{"compound": "Mg2BiN", "space_group": "R-3m, #166", "method": "LDA", "unit-cell volume (hexagonal axes) [Å³]": 205.5, "number of atoms in the cell": 12, "volume per atom [Å³]": 17.12}
{"compound": "BeCdSe2", "space_group": "P-4m2, #115", "method": "PET-MAD-S 1.6+D3(BJ) (machine-learned potential)", "unit cell volume [Å³]": 88.17, "number of atoms in the cell": 4, "volume per atom [Å³]": 22.04}
{"compound": "ordered Mg0.5Zn0.5O", "space_group": "P3m1, #156", "method": "LDA", "conventional cell volume (4 atoms) [Å³]": 46.53}
{"compound": "Ta3Co3Ge2Si", "space_group": "P-6, #174", "method": "SevenNet-l3i5 (machine-learned potential)", "unit-cell volume [Å³]": 125.8, "number of formula units Z": 1}
{"compound": "Y4O5S", "space_group": "P-3m1, #164", "method": "HSE06", "cell volume (10 atoms) [Å³]": 148.2}
{"compound": "LiBaSr3B3N6", "space_group": "R-3m, #166", "method": "PBEsol", "conventional cell volume (hexagonal axes) [Å³]": 626.9, "number of atoms in the cell": 42}
{"compound": "RaSi6N8", "space_group": "Imm2", "method": "r2SCAN", "unit cell volume (30 atoms) [Å³]": 364.2, "volume per atom [Å³]": 12.14}
{"compound": "LuIrFeB2", "space_group": "I-4m2, #119", "method": "PBEsol", "unit cell volume [Å³]": 119.0, "number of formula units Z": 2, "volume per atom [Å³]": 11.90}
{"compound": "Ba4Sb2O", "space_group": "P4/nmm, #129", "method": "r2SCAN", "unit-cell volume [Å³]": 512.3, "number of atoms in the cell": 14}
{"compound": "ScNiH3", "space_group": "Cmcm", "method": "r2SCAN", "unit cell volume [Å³]": 156.2, "number of formula units Z": 4, "volume per atom [Å³]": 7.810}
{"compound": "HfAg", "space_group": "P4/nmm, #129", "method": "HSE06+D3", "unit-cell volume [Å³]": 74.52, "number of formula units Z": 2}
{"compound": "W4Se5Te3", "space_group": "P3m1, #156", "method": "rev-vdW-DF2", "unit cell volume [Å³]": 269.0, "number of formula units Z": 1}